Computed values

## antifluorite Mg2Si
LDA results
unit-cell volume: 248.8 Å³
number of formula units Z: 4

## Rh1 Ti1 (space group P4/mmm, tetragonal)
PBEsol results
unit-cell volume (Z = 1): 28.91 Å³

## As1 Au1 Sr2 (space group R-3m, rhombohedral)
PBEsol results
unit-cell volume (hexagonal axes, 12 atoms): 369.1 Å³

## InGa3Al2P2As4 (space group P1)
GFN1-xTB (tight binding) results
unit-cell volume: 276.4 Å³
number of atoms in the cell: 12

## Cu1 Ni7 Pt1 (space group Fmm2, orthorhombic)
r2SCAN results
unit-cell volume (Z = 4): 405.6 Å³

## Ca3 F4 P2 (space group C2221, orthorhombic)
r2SCAN results
unit-cell volume: 604.8 Å³
number of atoms in the cell: 36

## Ga2 Si1 Te1 (space group P-4m2, tetragonal)
PBEsol results
unit-cell volume: 101.8 Å³
number of atoms in the cell: 4
volume per atom: 25.45 Å³

## Cu1 Fe1 O6 Sn2 (space group R3, rhombohedral)
MACE-MPA-0 (machine-learned potential) results
unit-cell volume (hexagonal axes, 30 atoms): 359.0 Å³

## C8 Mn6 Nb7 (space group P6/m, hexagonal)
PBE results
unit-cell volume (Z = 1): 240.9 Å³

## Ti3TaCo4Cu4 (space group Pmm2)
EAM (force field) results
unit-cell volume: 158.6 Å³
number of atoms in the cell: 12
volume per atom: 13.22 Å³

## Pb1 S2 Zn1 (space group R3m, rhombohedral)
MACE-MPA-0 (machine-learned potential) results
unit-cell volume (hexagonal axes): 320.1 Å³
number of atoms in the cell: 12

## Mg2ZnO3 (space group Imm2)
r²SCAN+rVV10 results
unit-cell volume (12 atoms): 140.9 Å³
volume per atom: 11.74 Å³

## Ni1 Se1 (space group R3m, rhombohedral)
rev-vdW-DF2 results
unit-cell volume (hexagonal axes, Z = 9): 285.6 Å³

## LiNbIrGa (space group F-43m)
HSE12 results
unit-cell volume (16 atoms): 226.4 Å³

## Ba2 O9 Sn3 Sr1 (space group P4/mmm, tetragonal)
MACE-MPA-0 (machine-learned potential) results
unit-cell volume: 215.8 Å³
number of formula units Z: 1

## CuCmOS (space group P4/nmm, tetragonal)
r2SCAN results
unit-cell volume: 126.7 Å³
number of atoms in the cell: 8
volume per atom: 15.84 Å³

## Ce2 O13 U5 (space group C2, monoclinic)
r²SCAN+U results
unit-cell volume: 592.4 Å³
number of formula units Z: 2
volume per atom: 14.81 Å³

## Ga1 Hf5 Sn3 (space group P63/mcm, hexagonal)
r2SCAN results
unit-cell volume: 371.7 Å³
number of formula units Z: 2

## tetragonal Ca3Mn2O7
r2SCAN results
unit-cell volume (24 atoms): 263.8 Å³

## Br6 Cs1 Sm1 Sr1 (space group P-31c, trigonal)
r²SCAN+rVV10 results
unit-cell volume (Z = 2): 755.5 Å³

## Pb1 Se3 Sr1 Te1 Zn2 (space group Pm, monoclinic)
r2SCAN results
unit-cell volume (Z = 1): 231.0 Å³

## La2GeI2 (space group C2/m)
PBE+D3(BJ) results
unit-cell volume: 365.4 Å³
number of formula units Z: 2
volume per atom: 36.54 Å³

## Al1 B1 P2 (space group R3m, rhombohedral)
PET-OMat-S (machine-learned potential) results
unit-cell volume (hexagonal axes): 194.0 Å³
number of formula units Z: 3
volume per atom: 16.16 Å³

## Ag1 Na1 Rb2 Se4 Ti1 (space group C222, orthorhombic)
rMS-RPBEl results
unit-cell volume (Z = 2): 619.8 Å³
volume per atom: 34.44 Å³